DFT results

ScTi5Zn7 intermetallic (R3m, #160)
functional: r2SCAN
remark: doubtful
density of states within about 0.4 eV of the Fermi energy: 0.708 states/eV per atom
spin polarisation near the Fermi level: 0.23 %
largest atomic spin magnetic moment: 1.279 Bohr magnetons
excess enthalpy over a mechanical mixture of R-3m Sc6Zn7 and R-3m Ti6Zn7: 14.23 meV atom⁻¹

V2MoIr intermetallic (Fm-3m, #225), vanadium-site Sn (Sn_V), substitution level 1/16
functional: PBEsol
density of states within about 0.4 eV of the Fermi energy: 1.047 states/eV per atom

PtPdNi3 intermetallic (C2/m, #12), neutral antisite Pd on the Ni sublattice (PdNi) (next to 10 Ni and 2 Pt), supercell of 30 atoms
functional: r2SCAN
density of states within about 0.4 eV of the Fermi energy: 1.010 states/eV per atom
spin polarisation near the Fermi level: -65.34 %
total spin magnetic moment of the cell: 18.29 Bohr magnetons
largest atomic spin magnetic moment: 0.951 Bohr magnetons

Pt8Ag (I4/mmm), neutral B interstitial, 27-atom cell
functional: HSE03
density of states within about 0.4 eV of the Fermi energy: 0.849 states/eV per atom

Co2RuSi2 (cobalt ruthenium silicide) (Fmmm, #69)
functional: mBEEF
density of states within about 0.4 eV of the Fermi energy: 1.001 states/eV per atom

ordered W0.75Mo0.25 (C2/m, #12), neutral W vacancy (VW) (site 2 of 3), supercell of 32 atoms
functional: r2SCAN
density of states within about 0.4 eV of the Fermi energy: 0.482 states/eV per atom

Ti5Co6Cu intermetallic (Immm, #71), under uniaxial strain of +3% in the [001] direction
functional: rMS-RPBEl
density of states within about 0.4 eV of the Fermi energy: 0.934 states/eV per atom

Ca5InGa2 intermetallic (Fmmm, #69), neutral Ca vacancy (VCa) (14-fold site), supercell of 32 atoms
functional: r2SCAN
density of states within about 0.4 eV of the Fermi energy: 0.701 states/eV per atom

Cu2HgGeTe4 (Ama2, #40)
functional: LDA
density of states within about 0.4 eV of the Fermi energy: 0.408 states/eV per atom

Ti2NbTaCo4Si4 (Pmm2, #25)
functional: PBEsol
density of states within about 0.4 eV of the Fermi energy: 0.873 states/eV per atom

BaLaPd2As2 (P-3m1)
functional: r²SCAN+SOC
density of states within about 0.4 eV of the Fermi energy: 0.318 states/eV per atom

Hf2TaPtS8 (hafnium tantalum platinum sulfide) (P3m1, #156)
functional: vdW-DF-C09
density of states within about 0.4 eV of the Fermi energy: 0.219 states/eV per atom

YAg7Al5 intermetallic (C2, #5)
functional: optB88-vdW
density of states within about 0.4 eV of the Fermi energy: 0.298 states/eV per atom

VCoSiGe (Pmm2, #25), SL with (m, n) = (1, 1)
functional: PBEsol
density of states within about 0.4 eV of the Fermi energy: 0.775 states/eV per atom
frequency of the highest optical mode at Γ in the computed cell: 407.7 cm-1

MgY2Zn2Cd2 (P-1), P-1 order with 43% unlike pairs
functional: r2SCAN
density of states within about 0.4 eV of the Fermi energy: 0.562 states/eV per atom
total-energy difference E − E(ordered C2/m): 18.35 meV atom⁻¹

SrPtGa intermetallic (P213, #198)
functional: BEEF-vdW
density of states within about 0.4 eV of the Fermi energy: 0.501 states/eV per atom